First-principles data

Within r2SCAN-L, AgBa2O4 in I4/mmm is found to have a volume of the conventional unit cell of 227.8 Å³, a number of formula units Z of 2 and a volume per atom of 16.27 Å³.
Within r²SCAN, Mo2Ti3GeC4 in P63/mmc is found to have a volume of the unit cell of 225.8 Å³, a number of formula units Z of 2 and a volume per atom of 11.29 Å³.
Within HISS, Bi2Sc4PSe in P4/mmm is found to have a volume of the unit cell (8 atoms) of 186.0 Å³.
Ni2CoB3 in Amm2 was studied in r²SCAN, where its unit-cell volume (Z = 4) equals 187.2 Å³.
Within r²SCAN, ordered Hf0.5Ti1.5C in R-3m is found to have a conventional cell volume (hexagonal axes, 36 atoms) of 504.0 Å³.
Within r²SCAN, NiCrP2O8 in C2/m is found to have a volume of the unit cell (24 atoms) of 248.2 Å³.
Within r²SCAN, La2Pd2PBiO2 in P4mm is found to have a unit cell volume of 158.4 Å³, a number of formula units Z of 1 and a volume per atom of 19.80 Å³.
Within MACE-MPA-0 (machine-learned potential), InPdPrO4 in I4mm is found to have a volume of the conventional unit cell of 191.1 Å³, a number of formula units Z of 2 and a volume per atom of 13.65 Å³.
AlIn2Sb3 in P3m1 was studied in r²SCAN, where its unit cell volume (Z = 1) equals 199.5 Å³.
ordered Hf0.25Zr0.75O2 in P2 was studied in GGA-PBE, where its conventional cell volume (12 atoms) equals 151.9 Å³.
Within MACE-MPA-0 (machine-learned potential), In2AlAsSb2 in P3m1 is found to have a unit cell volume (Z = 1) of 190.1 Å³.
Within r²SCAN, GaPt3 in I4/mcm is found to have a unit cell volume of 239.5 Å³ and a number of formula units Z of 4.